Calculated properties

Al3 As1 N2 [#156] | PBE | calculated band gap 0.00 eV